{"compound": "orthorhombic Mo5N4", "space_group": "Pmm2", "method": "r2SCAN meta-GGA", "cell volume [Å³]": 193.3, "number of atoms in the cell": 18}
{"compound": "monoclinic CdZnO4", "space_group": "P21/c", "method": "optPBE-vdW", "cell volume (12 atoms) [Å³]": 139.1}
{"compound": "tetragonal Ni4MoHf5", "space_group": "P4/mmm", "method": "HISS", "cell volume (Z = 1) [Å³]": 164.3}
{"compound": "rhombohedral Sc4Pt3PdO14", "space_group": "R-3m", "method": "r2SCAN meta-GGA", "cell volume (hexagonal axes) [Å³]": 716.1, "number of atoms in the cell": 66, "volume per atom [Å³]": 10.85}
{"compound": "orthorhombic MnPt2Fe", "space_group": "Pmmm", "method": "DFT (PBEsol)", "remark": "not the ground state", "cell volume [Å³]": 55.00, "number of formula units Z": 1}
{"compound": "orthorhombic Nb2Ca2O7", "space_group": "Cmcm", "method": "r2SCANh", "cell volume [Å³]": 583.0, "number of atoms in the cell": 44}
{"compound": "zincite (ZnO)", "method": "PET-MAD-S 1.6 (machine-learned potential)", "cell volume [Å³]": 47.21, "number of atoms in the cell": 4}
{"compound": "orthorhombic Zn3Se2S", "space_group": "Imm2", "method": "PET-OMAD-S (machine-learned potential)", "cell volume [Å³]": 255.1, "number of atoms in the cell": 12}